Simulation summary

LDA run on RuCoNi2Si8 (P2/m) finished: volume of the unit cell = 155.9 Å³, number of atoms in the cell = 12
HSE06 run on TaTi₃Si₄ (Cmc2₁) finished: volume of the unit cell (Z = 4) = 469.7 Å³
PBEsol run on CoPt2Cu (P4/mmm) finished: volume of the unit cell (Z = 1) = 52.45 Å³
PBEsol run on C49 TiSi2 (Cmcm) finished: volume of the unit cell (Z = 4) = 167.0 Å³, volume per atom = 13.91 Å³
MACE-MPA-0 (machine-learned potential) run on NbP2 (I4/mmm) finished: volume of the unit cell (6 atoms) = 85.75 Å³
r2SCAN run on SrMgTaPt₂ (I4̄m2) finished: volume of the unit cell (Z = 2) = 215.6 Å³
SevenNet-l3i5 (machine-learned potential) run on cubic CaZrO3 (Pm-3m) finished: volume of the unit cell = 72.13 Å³, number of formula units Z = 1, volume per atom = 14.43 Å³
optB86b-vdW run on HfSe3 (P21/m) finished: volume of the unit cell (8 atoms) = 187.3 Å³